DFT results

rhombohedral Cd1 Mn1 Se2 (R-3m) | AM05 (remark: another spin order may be lower) | total spin moment: 2.52 μB per formula unit
orthorhombic Ga3 Ge1 Mn8 (Amm2) | optPBE-vdW (remark: another spin order may be lower) | total spin moment: 23.43 μB per formula unit
Cu2SnTeS2 (Cmc21) | r²SCAN | total spin moment: 0.00 μB per formula unit
cubic B1 Rh3 Th1 (Pm-3m) | r²SCAN | total spin moment: 0.00 μB per formula unit
orthorhombic Al1 Co1 Ru1 (Pmm2) | LDA (VWN) (remark: not the ground state) | total spin moment: 0.61 μB per formula unit
monoclinic C1 Cr1 N5 Nb1 W4 (Pm) | r2SCAN-L (remark: another spin order may be lower) | total spin moment: 2.37 μB per formula unit
monoclinic Bi2 O11 Ra6 (C2/c) | r²SCAN | total spin moment: 0.00 μB per formula unit
tetragonal Ag2 Ba1 Ge1 S4 (I-42m) | r²SCAN | total spin moment: 0.00 μB per formula unit
trigonal Cl6 Np1 Tl1 (P-31c) | r2SCAN+rVV10 | total spin moment: 2.0 μB per formula unit
rhombohedral Au3 I7 Rb4 (R3m) | GGA-PBE | total spin moment: 0.00 μB per formula unit
D019 WCo3 (P63/mmc) | r²SCAN (remark: other calculations of this phase find no net moment) | total spin moment: 1.75 μB per formula unit
hexagonal In2 Se5 Zn2 (P6_3/mmc) | r2SCAN+rVV10 | total spin moment: 0.00 μB per formula unit